Calculated properties

Na2Np2O7 (C2/m) | r2SCAN+U | Np–O nearest-neighbor distance: 1.81 angstrom | Na–O nearest-neighbor distance: 2.32 angstrom
MgIn₁₄Bi (#38) | r2SCAN meta-GGA | shortest In–In bond length: 3.12 angstrom | In–Bi nearest-neighbor distance: 3.19 angstrom | Mg–Bi nearest-neighbor distance: 3.23 angstrom
C₇H₇I₂N (#60) | r2SCAN+rVV10 | C–H nearest-neighbor distance: 1.09 angstrom | C–N nearest-neighbor distance: 1.32 angstrom | shortest C–C bond length: 1.39 angstrom | C–I nearest-neighbor distance: 2.12 angstrom
YMg₃₀MnO₃₂ (#123) | r2SCAN+U | Mg–O nearest-neighbor distance: 2.04 angstrom | Mn–O nearest-neighbor distance: 2.20 angstrom | Y–O nearest-neighbor distance: 2.20 angstrom
Pt₂InSe₃ (#164) | r2SCAN meta-GGA | Pt–Se nearest-neighbor distance: 2.49 angstrom | Pt–In nearest-neighbor distance: 2.83 angstrom
Yb₃TaO₆ (#12) | r2SCAN meta-GGA | Ta–O nearest-neighbor distance: 1.99 angstrom | Yb–O nearest-neighbor distance: 2.23 angstrom
La₆Zn₅In (#65) | r2SCAN meta-GGA | La–Zn nearest-neighbor distance: 3.21 angstrom | La–In nearest-neighbor distance: 3.34 angstrom
LiYPtGe₂ (#119) | r2SCAN meta-GGA | shortest Ge–Ge bond length: 2.44 angstrom | Li–Ge nearest-neighbor distance: 2.50 angstrom | Pt–Ge nearest-neighbor distance: 2.50 angstrom | Y–Ge nearest-neighbor distance: 3.12 angstrom
YVRh₂Sb₂ (#31) | r2SCAN meta-GGA | V–Rh nearest-neighbor distance: 2.34 angstrom | Rh–Sb nearest-neighbor distance: 2.58 angstrom | Y–Rh nearest-neighbor distance: 2.82 angstrom
C₁₄H₁₇N₃O₃ (#2) | r2SCAN+rVV10 | C–O nearest-neighbor distance: 1.41 angstrom
Th₄OsRhTe₂ (#10) | r2SCAN+rVV10 | Th–Os nearest-neighbor distance: 2.83 angstrom | Th–Rh nearest-neighbor distance: 2.87 angstrom | Th–Te nearest-neighbor distance: 3.31 angstrom
AgSbS (#62) | r2SCAN+rVV10 | Sb–S nearest-neighbor distance: 2.43 angstrom | Ag–S nearest-neighbor distance: 2.53 angstrom
CoPt₇ (#225) | r2SCAN meta-GGA | Co–Pt nearest-neighbor distance: 2.77 angstrom | shortest Pt–Pt bond length: 2.77 angstrom
Zr₆TiIn (#123) | r2SCAN meta-GGA | Zr–Ti nearest-neighbor distance: 3.13 angstrom | shortest Zr–Zr bond length: 3.13 angstrom | Zr–In nearest-neighbor distance: 3.14 angstrom
Mg₄Pt₂Au₃ (#12) | r2SCAN meta-GGA | Mg–Au nearest-neighbor distance: 2.72 angstrom | Mg–Pt nearest-neighbor distance: 2.74 angstrom
C₁₇H₁₂I₂N₂O₂ (#5) | r2SCAN+rVV10 | C–H nearest-neighbor distance: 1.08 angstrom | C–O nearest-neighbor distance: 1.21 angstrom | C–N nearest-neighbor distance: 1.35 angstrom | shortest C–C bond length: 1.36 angstrom | C–I nearest-neighbor distance: 2.10 angstrom
La₂TiPd₄Sb₃ (#115) | r2SCAN meta-GGA | Pd–Sb nearest-neighbor distance: 2.63 angstrom | Ti–Pd nearest-neighbor distance: 2.64 angstrom | La–Sb nearest-neighbor distance: 3.37 angstrom
Cs₃Ba(PO₄)₂ (#12) | r2SCAN meta-GGA | P–O nearest-neighbor distance: 1.54 angstrom | Ba–O nearest-neighbor distance: 2.63 angstrom | Cs–O nearest-neighbor distance: 2.94 angstrom
Rb₂LiPa₂Se₆ (#12) | r2SCAN+rVV10 | Pa–Se nearest-neighbor distance: 2.80 angstrom | Li–Se nearest-neighbor distance: 2.92 angstrom | Rb–Se nearest-neighbor distance: 3.42 angstrom
AgScPuS₄ (#74) | r2SCAN meta-GGA | Ag–S nearest-neighbor distance: 2.56 angstrom | Sc–S nearest-neighbor distance: 2.59 angstrom | Pu–S nearest-neighbor distance: 2.68 angstrom
La₆Sn₂CN (#225) | r2SCAN meta-GGA | La–N nearest-neighbor distance: 2.57 angstrom | La–C nearest-neighbor distance: 2.59 angstrom | La–Sn nearest-neighbor distance: 3.65 angstrom
Ac2ScInS6 (P21/c) | r2SCAN meta-GGA | Sc–S nearest-neighbor distance: 2.54 angstrom | In–S nearest-neighbor distance: 2.58 angstrom | Ac–S nearest-neighbor distance: 2.98 angstrom
Y₂Ni₁₂P₇ (#147) | r2SCAN meta-GGA | Ni–P nearest-neighbor distance: 2.20 angstrom | Y–P nearest-neighbor distance: 2.86 angstrom
Ac₂GeAt₂ (#166) | r2SCAN+rVV10 | Ac–Ge nearest-neighbor distance: 3.20 angstrom | Ac–At nearest-neighbor distance: 3.51 angstrom
AgVS2 (C2/m) | r2SCAN meta-GGA | V–S nearest-neighbor distance: 2.33 angstrom | Ag–S nearest-neighbor distance: 2.42 angstrom
PrPdIn₂ (#107) | r2SCAN meta-GGA | Pd–In nearest-neighbor distance: 2.78 angstrom | Pr–Pd nearest-neighbor distance: 3.11 angstrom
HfTiNi2Cu2Al2 (P-4m2) | r2SCAN meta-GGA | Cu–Al nearest-neighbor distance: 2.55 angstrom | Ti–Cu nearest-neighbor distance: 2.55 angstrom | Ni–Al nearest-neighbor distance: 2.56 angstrom | Ti–Ni nearest-neighbor distance: 2.56 angstrom | Hf–Ni nearest-neighbor distance: 2.65 angstrom
Hf₃C₂As (#194) | r2SCAN meta-GGA | Hf–C nearest-neighbor distance: 2.28 angstrom | Hf–As nearest-neighbor distance: 2.72 angstrom
Sr₃In₇Ga₄ (#12) | r2SCAN meta-GGA | In–Ga nearest-neighbor distance: 2.75 angstrom | Sr–Ga nearest-neighbor distance: 3.36 angstrom
Li₂ZrTeO₆ (#146) | r2SCAN meta-GGA | Te–O nearest-neighbor distance: 1.91 angstrom | Li–O nearest-neighbor distance: 1.99 angstrom | Zr–O nearest-neighbor distance: 2.05 angstrom
PaUO₄ (#141) | r2SCAN+U | Pa–O nearest-neighbor distance: 2.33 angstrom | U–O nearest-neighbor distance: 2.42 angstrom
Nd₄N₂Se₃ (#15) | r2SCAN meta-GGA | Nd–N nearest-neighbor distance: 2.32 angstrom | Nd–Se nearest-neighbor distance: 3.01 angstrom